First-principles data

We ran DFT-r2SCAN on NiRh4CuGa2 (space group #123) and found that its colour CIELAB (L*) is 81, its colour CIELAB (a*) is 1, its colour CIELAB (b*) is 3 and its colour CIELAB (C*) is 3.
When MgAuZn3 (space group P21/m) is calculated with DFT-r2SCAN, the colour CIELAB (L*) is 91, the colour CIELAB (a*) is -1, the colour CIELAB (b*) is 3 and the colour CIELAB (C*) is 4.
We ran DFT-r2SCAN on HfNi5Sb (space group #123) and found that its colour CIELAB (L*) is 84, its colour CIELAB (a*) is 0.00, its colour CIELAB (b*) is 5 and its colour CIELAB (C*) is 5.
We ran DFT-r2SCAN on PrRh2B2C (space group I4/mmm) and found that its colour CIELAB (L*) is 75, its colour CIELAB (a*) is 0.00, its colour CIELAB (b*) is -3 and its colour CIELAB (C*) is 3.
We ran DFT-r2SCAN on Ag4SeF3 (space group I4/mmm) and found that its colour CIELAB (L*) is 41, its colour CIELAB (a*) is 5, its colour CIELAB (b*) is -8 and its colour CIELAB (C*) is 9.
We ran DFT-r2SCAN on Ta2CrB2 (space group #127) and found that its colour CIELAB (L*) is 77, its colour CIELAB (a*) is -1, its colour CIELAB (b*) is 2 and its colour CIELAB (C*) is 2.
When MgCu5Ga7 (space group Imm2) is calculated with DFT-r2SCAN, the colour CIELAB (L*) is 90, the colour CIELAB (a*) is 0.00, the colour CIELAB (b*) is 1 and the colour CIELAB (C*) is 1.
When Mg3CuGa3 (space group #12) is calculated with DFT-r2SCAN, the colour CIELAB (L*) is 81, the colour CIELAB (a*) is 2, the colour CIELAB (b*) is -9 and the colour CIELAB (C*) is 9.
When Ca6PtZn5 (space group #65) is calculated with DFT-r2SCAN, the colour CIELAB (L*) is 74, the colour CIELAB (a*) is 12, the colour CIELAB (b*) is 2 and the colour CIELAB (C*) is 13.
We ran DFT-r2SCAN on CaGaSi (space group #194) and found that its colour CIELAB (L*) is 71, its colour CIELAB (a*) is -5, its colour CIELAB (b*) is -2 and its colour CIELAB (C*) is 5.
When Ti3VN (space group #221) is calculated with DFT-r2SCAN, the colour CIELAB (L*) is 76, the colour CIELAB (a*) is 1, the colour CIELAB (b*) is -1 and the colour CIELAB (C*) is 2.
When CaRhZn11 (space group #12) is calculated with DFT-r2SCAN, the colour CIELAB (L*) is 85, the colour CIELAB (a*) is 1, the colour CIELAB (b*) is 4 and the colour CIELAB (C*) is 4.
We ran DFT-r2SCAN on NiRu5Ga6 (space group #71) and found that its colour CIELAB (L*) is 72, its colour CIELAB (a*) is -3, its colour CIELAB (b*) is 2 and its colour CIELAB (C*) is 3.
We ran r2SCAN+rVV10 on ordered YTe0.75S0.25 (space group #65) and found that its colour CIELAB (L*) is 65, its colour CIELAB (a*) is 5, its colour CIELAB (b*) is 16 and its colour CIELAB (C*) is 17.
When Li6Au5Cd (space group Immm) is calculated with DFT-r2SCAN, the colour CIELAB (L*) is 92, the colour CIELAB (a*) is -1, the colour CIELAB (b*) is 1 and the colour CIELAB (C*) is 2.
We ran DFT-r2SCAN on YNiCu2Ga (space group #44) and found that its colour CIELAB (L*) is 83, its colour CIELAB (a*) is 1, its colour CIELAB (b*) is 2 and its colour CIELAB (C*) is 3.
We ran DFT-r2SCAN on CoGe2 (space group Pnnm) and found that its colour CIELAB (L*) is 77, its colour CIELAB (a*) is -1, its colour CIELAB (b*) is -1 and its colour CIELAB (C*) is 1.
We ran DFT-r2SCAN on Ni2AuSn2Sb2 (space group #166) and found that its colour CIELAB (L*) is 83, its colour CIELAB (a*) is 0.00, its colour CIELAB (b*) is 2 and its colour CIELAB (C*) is 2.
When Nb2NiRh (space group #123) is calculated with DFT-r2SCAN, the colour CIELAB (L*) is 84, the colour CIELAB (a*) is 2, the colour CIELAB (b*) is 7 and the colour CIELAB (C*) is 7.
When Sr2Ir3InGa4 (space group P-4m2) is calculated with DFT-r2SCAN, the colour CIELAB (L*) is 80, the colour CIELAB (a*) is 2, the colour CIELAB (b*) is 0.00 and the colour CIELAB (C*) is 2.
When Mg2Zr3Pd3 (space group #193) is calculated with DFT-r2SCAN, the colour CIELAB (L*) is 80, the colour CIELAB (a*) is 2, the colour CIELAB (b*) is 3 and the colour CIELAB (C*) is 4.
We ran DFT-r2SCAN on La6NiGe2 (space group #189) and found that its colour CIELAB (L*) is 78, its colour CIELAB (a*) is 1, its colour CIELAB (b*) is -1 and its colour CIELAB (C*) is 2.
When MnNi2Pt (space group #123) is calculated with DFT-r2SCAN, the colour CIELAB (L*) is 82, the colour CIELAB (a*) is -5, the colour CIELAB (b*) is -3 and the colour CIELAB (C*) is 6.
We ran DFT-r2SCAN on LaScSi (space group #139) and found that its colour CIELAB (L*) is 75, its colour CIELAB (a*) is -2, its colour CIELAB (b*) is 5 and its colour CIELAB (C*) is 5.